DFT results

Formula  Symmetry  Functional  Result
NaCa2Al2(PO4)2(OH)F4·2H2O  P2_1/m  r²SCAN  electron density of states mass 0.53 m_e; effective density of conduction states at 300 K 9.5e+18 per cm³; distance to the next conduction band 1.03 eV; hole mass 6.5 m_e; hole density of states mass 11 m_e; effective density of valence states at 300 K 9.1e+20 per cm³
La6O12Rh  R-3  r²SCAN  electron density of states mass 7.1 m_e; effective density of conduction states at 300 K 4.8e+20 per cm³; distance to the next conduction band of its spin 0.00 eV; distance to the conduction bottom of the other spin 2.25 eV; hole mass 5.3 m_e; hole density of states mass 8.1 m_e
Ca2FeN2  Pnma  r²SCAN  electron density of states mass 4.2 m_e; effective density of conduction states at 300 K 2.1e+20 per cm³; distance to the next conduction band of its spin 0.00 eV; hole mass 1.5 m_e; hole density of states mass 5.0 m_e; effective density of valence states at 300 K 2.8e+20 per cm³
CsSnI3  P4/mbm  r2SCAN+rVV10  electron density of states mass 0.33 m_e; effective density of conduction states at 300 K 4.7e+18 per cm³; distance to the next conduction band 0.19 eV; hole mass 0.079 m_e; hole density of states mass 0.074 m_e; effective density of valence states at 300 K 5e+17 per cm³
F4Ra  R-3m  r²SCAN  electron density of states mass 21 m_e; effective density of conduction states at 300 K 2.4e+21 per cm³; hole mass 0.98 m_e; hole density of states mass 14 m_e; effective density of valence states at 300 K 1.4e+21 per cm³; distance to the next valence band 0.16 eV
Cu2F8NaNd  I422  r²SCAN  electron density of states mass 31 m_e; effective density of conduction states at 300 K 4.3e+21 per cm³; distance to the next conduction band of its spin 0.00 eV; hole mass 40 m_e; hole density of states mass 17 m_e; effective density of valence states at 300 K 1.8e+21 per cm³
F12KLi3Mn4  Im-3  r2SCAN+U  electron density of states mass 0.57 m_e; effective density of conduction states at 300 K 1.1e+19 per cm³; distance to the next conduction band of its spin 1.35 eV; hole mass 35 m_e; hole density of states mass 30 m_e; effective density of valence states at 300 K 4e+21 per cm³
C18H15ClN2O2S  P-1  r2SCAN+rVV10  electron density of states mass 5.2 m_e; effective density of conduction states at 300 K 2.9e+20 per cm³; distance to the next conduction band 0.05 eV; hole mass 6.3 m_e; hole density of states mass 8.7 m_e; effective density of valence states at 300 K 6.5e+20 per cm³
As2Cs2KSc  Ibam  r2SCAN+rVV10  electron density of states mass 0.59 m_e; effective density of conduction states at 300 K 1.1e+19 per cm³; distance to the next conduction band 0.06 eV; hole mass 1.0 m_e; hole density of states mass 2.1 m_e; effective density of valence states at 300 K 7.9e+19 per cm³
Br5ClCs6  C2/m  r2SCAN+rVV10  electron density of states mass 0.39 m_e; effective density of conduction states at 300 K 6e+18 per cm³; distance to the next conduction band 1.15 eV; hole mass 4.8 m_e; hole density of states mass 16 m_e; effective density of valence states at 300 K 1.6e+21 per cm³
Cs3O4P  Pnma  r²SCAN  electron density of states mass 0.59 m_e; effective density of conduction states at 300 K 1.1e+19 per cm³; distance to the next conduction band 0.36 eV; hole mass 7.5 m_e; hole density of states mass 6.2 m_e; effective density of valence states at 300 K 3.8e+20 per cm³
FrPdF5  Imma  r²SCAN  electron density of states mass 5.1 m_e; effective density of conduction states at 300 K 2.9e+20 per cm³; distance to the next conduction band 1.93 eV; hole mass 8.3 m_e; hole density of states mass 10 m_e; effective density of valence states at 300 K 8.2e+20 per cm³
Ac2PuRb3S6  C2/m  r2SCAN+rVV10  electron density of states mass 17 m_e; effective density of conduction states at 300 K 1.7e+21 per cm³; distance to the next conduction band of its spin 0.06 eV; hole density of states mass 20 m_e; effective density of valence states at 300 K 2.2e+21 per cm³; distance to the next valence band of its spin 0.16 eV
Ga2PoSe2  I4_1md  r2SCAN+rVV10  electron density of states mass 0.87 m_e; effective density of conduction states at 300 K 2e+19 per cm³; distance to the next conduction band 1.03 eV; hole mass 1.3 m_e; hole density of states mass 1.9 m_e; effective density of valence states at 300 K 6.7e+19 per cm³
S6Sb2Tl3Y  C2/m  r2SCAN+rVV10  electron density of states mass 0.28 m_e; effective density of conduction states at 300 K 3.7e+18 per cm³; distance to the next conduction band 0.98 eV; hole mass 0.82 m_e; hole density of states mass 2.2 m_e; effective density of valence states at 300 K 8.4e+19 per cm³
CuK2O6Se2  C2/m  r²SCAN  electron density of states mass 14 m_e; effective density of conduction states at 300 K 1.4e+21 per cm³; distance to the next conduction band of its spin 2.39 eV; hole mass 5.5 m_e; hole density of states mass 7.2 m_e; effective density of valence states at 300 K 4.8e+20 per cm³